Task: estimate the r2SCAN meta-GGA result for La2Co2AlSi (P4mm).
Answer: wavenumber of the lowest-lying optical phonon at the Brillouin zone centre (negative if imaginary) 91.59 cm^-1

Task: estimate the r2SCAN meta-GGA result for YRh2Al (Fm-3m).
Answer: K0 152 GPa